Computed values

When CsAs₄F₁₃ (space group I4̄) is calculated with GGA-PBE, the unit cell volume (36 atoms) is 685.1 Å³. When TaCo₃B₂ (space group P6/mmm) is calculated with r²SCAN, the unit cell volume (6 atoms) is 57.92 Å³.